DFT results

## ErFeSi (P4/nmm)
r2SCAN meta-GGA results
unit-cell volume (6 atoms): 106.9 Å³